| crystal | space group | functional | result |
|---|---|---|---|
| tetragonal Cs3OsF7 | P4/mbm | r2SCAN shifted to the HSE06 gap | ordinary-ray index of refraction at a wavelength of 589 nm 1.56; nc(589 nm) 1.57 |
| tetragonal Rb2HgPdCl6 | I4/mmm | r2SCAN+rVV10 shifted to the HSE06 gap | ordinary-ray index of refraction at a wavelength of 589 nm 2.43; nc(589 nm) 3.69 |
| Cs2Tl3AgF12 | R-3m | r2SCAN shifted to the HSE06 gap | ordinary-ray index of refraction at a wavelength of 589 nm 1.57; nc(589 nm) 1.63 |
| ZnPO3F | P-1 | r2SCAN shifted to the HSE06 gap | principal refractive index at 589 nm (axis inclined 32° to c) 1.51; index of refraction at 55° to the b-axis for a wavelength of 589 nm 1.54; real part of the refractive index at 589 nm with the electric field 18° off the a axis 1.55 |
| rhombohedral Y7PdBr12 | R-3 | r2SCAN+rVV10 shifted to the HSE06 gap | ordinary-ray index of refraction at a wavelength of 589 nm 1.80; nc(589 nm) 1.93 |
| tetragonal Ag2AlAsSe4 | I-4 | r2SCAN+rVV10 shifted to the HSE06 gap | ordinary-ray index of refraction at a wavelength of 589 nm 4.06; nc(589 nm) 3.70 |
| V2O3(SO4)2 | P21/c | r2SCAN shifted to the HSE06 gap | n (E ∥ a, λ = 589 nm) 1.90; refractive index nb at 589 nm 1.96; refractive index n for 589 nm light polarised normal to (001) 1.98 |
| triclinic Ni2MnSbO6 | P1 | r2SCAN+U shifted to the HSE06 gap | real part of the refractive index at 589 nm with the electric field 58° off the a axis 2.14; principal refractive index at 589 nm (axis inclined 18° to c) 2.30; real part of the refractive index at 589 nm with the electric field 36° off the a axis 2.34 |
| orthorhombic GaRhSe3 | Pnma | r2SCAN+rVV10 shifted to the HSE06 gap | n (E ∥ a, λ = 589 nm) 3.72; refractive index nb at 589 nm 3.91; nc(589 nm) 3.59 |
| C14H11Cl2N | P21 | r2SCAN+rVV10 shifted to the HSE06 gap | nc(589 nm) 1.96; refractive index at 589 nm normal to the bc plane 2.13; refractive index nb at 589 nm 2.13 |
| orthorhombic Ba3Sb4 | Fdd2 | r2SCAN+rVV10 shifted to the HSE06 gap | n (E ∥ a, λ = 589 nm) 3.03; refractive index nb at 589 nm 3.41; nc(589 nm) 3.27 |
| monoclinic CsCrSnF6 | Cm | r2SCAN+U shifted to the HSE06 gap | principal refractive index at 589 nm (axis inclined 11° to c) 1.58; refractive index nb at 589 nm 1.61; real part of the refractive index at 589 nm with the electric field 11° off the a axis 1.63 |
| triclinic Tl4Ta2S11 | P-1 | r2SCAN+rVV10 shifted to the HSE06 gap | principal refractive index at 589 nm (axis inclined 39° to c) 3.01; index of refraction at 42° to the b-axis for a wavelength of 589 nm 3.08; real part of the refractive index at 589 nm with the electric field 28° off the a axis 3.10 |
| orthorhombic Zr2N2Se | Immm | r2SCAN shifted to the HSE06 gap | n (E ∥ a, λ = 589 nm) 3.24; refractive index nb at 589 nm 2.81; nc(589 nm) 2.73 |
| orthorhombic MnSn2SbTe5 | Cmc21 | r2SCAN+rVV10 shifted to the HSE06 gap | n (E ∥ a, λ = 589 nm) 3.72; refractive index nb at 589 nm 4.42; nc(589 nm) 4.11 |
| La3AlO6 | Cmc21 | r2SCAN shifted to the HSE06 gap | n (E ∥ a, λ = 589 nm) 1.95; refractive index nb at 589 nm 1.93; nc(589 nm) 1.94 |
| rhombohedral CsYTe3O8 | R-3 | r2SCAN shifted to the HSE06 gap | ordinary-ray index of refraction at a wavelength of 589 nm 2.04; nc(589 nm) 2.03 |
| monoclinic MgTa2Rh3Sb3 | Cc | r2SCAN shifted to the HSE06 gap | n(589 nm) nearly ⊥ bc 4.92; refractive index nb at 589 nm 5.01; principal refractive index at 589 nm (axis inclined 9° to c) 5.18 |
| monoclinic LaS2Br2 | C2/m | r2SCAN+rVV10 shifted to the HSE06 gap | refractive index nb at 589 nm 2.02; principal refractive index at 589 nm (axis inclined 32° to c) 2.11; real part of the refractive index at 589 nm with the electric field 54° off the a axis 2.22 |
| monoclinic BaZr(AsO4)2 | C2/m | r2SCAN shifted to the HSE06 gap | refractive index nb at 589 nm 1.73; real part of the refractive index at 589 nm with the electric field 14° off the a axis 1.75; principal refractive index at 589 nm (axis inclined 18° to c) 1.78 |
| monoclinic Zn3Fe2(SeO3)6 | P21/c | r2SCAN+U shifted to the HSE06 gap | principal refractive index at 589 nm (axis inclined 40° to c) 1.92; refractive index nb at 589 nm 1.98; real part of the refractive index at 589 nm with the electric field 33° off the a axis 2.04 |
| Tl2ErInI6 | R3 | r2SCAN+rVV10 shifted to the HSE06 gap | ordinary-ray index of refraction at a wavelength of 589 nm 2.39; nc(589 nm) 2.30 |
| monoclinic FeCr2Se4 | C2/m | r2SCAN shifted to the HSE06 gap | 589 nm index of refraction with vibration direction nearly normal to (001) 4.36; refractive index nb at 589 nm 4.58 |
| orthorhombic CsNa3P4O12·4H2O | Imm2 | r2SCAN shifted to the HSE06 gap | n (E ∥ a, λ = 589 nm) 1.51; refractive index nb at 589 nm 1.49; nc(589 nm) 1.52 |